Simulation summary

[r2SCAN+DMFT at 600 K, paramagnetic] CaMo2O4 in Fd-3m, double counting: following, bands: r2scan, kelvin: 600: paramagnetic bandgap E_g calculated with DMFT = 1.33 eV, max. long-lived local moment m_z (DMFT, PM phase) = 2.70 μB, largest instantaneous local magnetic moment along one axis from DMFT = 2.87 μB